Simulation summary

crystal & space group & functional & result \\
\hline
Mg$_{2}$CdZnSe$_{4}$ & P4/mmm, No. 123 & r2SCAN & unit cell volume (8 atoms) 166.8 Å³ \\
NbAg$_{3}$ & Pm-3m, No. 221 & MACE-MPA-0 (machine-learned potential) & unit cell volume 74.02 Å³; number of atoms in the cell 4 \\
Ca$_{4}$AgTe$_{5}$ & P3m1, No. 156 & r2SCAN & unit cell volume 324.1 Å³; number of formula units Z 1 \\
Rh$_{3}$S$_{8}$ & R-3, No. 148 & r2SCAN & unit cell volume (hexagonal axes) 551.4 Å³; number of atoms in the cell 33; volume per atom 16.71 Å³ \\
F & Cmce & r²SCAN+D3(BJ) & unit cell volume 102.7 Å³; number of atoms in the cell 8 \\
BaSr$_{2}$MgSi$_{2}$O$_{8}$ & P-3m1, No. 164 & CAM-B3LYP & unit cell volume 184.3 Å³; number of formula units Z 1 \\
Ba$_{3}$Al$_{2}$Se$_{6}$ & I4/mmm, No. 139 & MACE-MPA-0 (machine-learned potential) & unit cell volume (Z = 2) 657.0 Å³; volume per atom 29.86 Å³ \\
Nd$_{10}$OSe$_{14}$ & I4$_{1}$/acd, No. 142 & vdW-DF-cx & unit cell volume (200 atoms) 4980 Å³ \\
BaCaH$_{4}$ & P4/nmm, No. 129 & r2SCAN & unit cell volume 189.5 Å³; number of formula units Z 2 \\
Fe$_{2}$PdNi$_{6}$ & C2/m, No. 12 & EAM (force field) & unit cell volume (Z = 2) 207.9 Å³ \\
CuZn4S4Cl & P213 & r²SCAN+rVV10 & unit cell volume (Z = 4) 782.0 Å³ \\
AuPt & P-6m2, No. 187 & LAK & unit cell volume 43.47 Å³; number of atoms in the cell 2 \\